intermetallic Co4PtRh3 [R3m]
functional: MACE-MPA-0 (machine-learned potential)
cell volume (hexagonal axes, 24 atoms): 314.7 Å³

strontium tin oxide (Sr3Sn2O7) [I4/mmm]
functional: r2SCAN
cell volume: 341.3 Å³
number of atoms in the cell: 24

gold fluoride (AuF3) [P6322]
functional: r2SCAN+D3(BJ)+SOC
cell volume (8 atoms): 114.4 Å³

Ti2WSi3C6 [P3m1]
functional: PBEsol
cell volume (Z = 1): 138.6 Å³
volume per atom: 11.55 Å³